Simulation summary

Sc1 Y1 (P-6m2, No. 187) by PBEsol -> cell volume V 54.75 Å³, number of formula units Z 1
Co1 Mn1 O6 Sn2 (R3, No. 146) by MACE-MPA-0 (machine-learned potential) -> cell volume V (hexagonal axes) 366.2 Å³, number of formula units Z 3